Calculated properties

the tetragonal Fe2P2Sr (101) surface (I4/mmm) (terminated by a half-occupied layer of Sr over Fe) was studied in r2SCAN, where its magnetization integrated within the sphere around each topmost Fe atom equals 2.51 μB.
The (100) surface of Cr2ZrTaO8 (Cmmm) (ending in 2 O over Cr2ZrTaO4) was studied in r2SCAN, where its magnetization integrated within the sphere around each topmost Cr atom equals 1.86 μB.